DFT results

Crystal & Symmetry & Case & Method & Remark & Result \\
\hline
Zn4FeSe5 & R3m & - & r2SCAN shifted to the HSE06 gap & - & calculated excess of the optical onset over the energy gap 0.14 eV; optical absorption edge at 10 μm⁻¹ (direct transitions only) 3.93 eV; coefficient of direct absorption for 589 nm light 0.00 per μm; ideal solar cell efficiency η (thickness L = 0.5 μm, direct absorption) 8.9 % \\
C17H18Br2N2O & C2/c & - & r2SCAN+rVV10 shifted to the HSE06 gap & - & 589 nm refractive index along an indicatrix axis inclined at 64° to a 1.64; RI at 589 nm (along b) 1.99; n(589 nm) at 25° from c 2.38 \\
NaLaEuH6 & P3 & - & DFT-r2SCAN & - & calculated bandgap energy 0.4 eV \\
RbMnZrS3 & Cmcm & - & DFT-r2SCAN & - & current spin polarization -100 % \\
B-Ta2O5 & C2/c & point defect C_i & DFT-HSE06 & - & (−1/−2) level relative to the valence band maximum 4.01 eV; (−1/−2) level's depth below the conduction band minimum 0.70 eV \\
Ho6Ni2Sn & Immm & - & DFT-r2SCAN & metallic, and in good metals electrons carry most of the heat & K/G 2.33; speed of longitudinal sound waves 3.28 km/s; transverse elastic wave velocity vt 1.71 km/s; Debye sound velocity vD 1.92 km/s; ΘD 196 K; κ_min 0.44 W/m·K \\
BaCaF & P4/nmm & - & r2SCAN+rVV10 & - & Ba-site Vzz -13.2 ×10²¹ V/m²; (Vxx − Vyy)/Vzz at the Ba site 0.00; absolute value of the nuclear quadrupole coupling constant of barium 75.5 MHz; highest ν_NQR(Ba) 37.7 MHz; Ca-site Vzz -1.40 ×10²¹ V/m²; (Vxx − Vyy)/Vzz at the Ca site 0.00 \\
Hf2TiPt3Zn3(190) surface & Cmcm & - & DFT-r2SCAN & - & surface energy per unit area 1.7 J/m^2 \\
NiGe3P4 & I-42m & at 300 K & DFT-r2SCAN & - & wavenumber below which modes carry 50% of the heat in a polycrystal with 100 nm grains 97 cm-1; wavenumber below which modes carry 90% of the heat in a polycrystal with 100 nm grains 163 cm-1 \\
Ca3UZr2N6 & C2/m & - & DFT-r2SCAN & - & product of resistivity and electron mean free path along the least favourable axis 37.8 ×10⁻¹⁶ Ω m²; current spin polarization -5 % \\
K2MnAuBr6 & I4/m & - & DFT-HSE06 & - & calculated bandgap energy 0.9 eV \\
Li2Mg2Si4O11 & P-1 & - & DFT-r2SCAN & - & rms vibrational amplitude of lithium along a single axis at T = 0 K 0.096 Å; rms vibrational amplitude of magnesium along a single axis at T = 0 K 0.053 Å; rms vibrational amplitude of silicon along a single axis at T = 0 K 0.041 Å; rms vibrational amplitude of oxygen along a single axis at T = 0 K 0.057 Å \\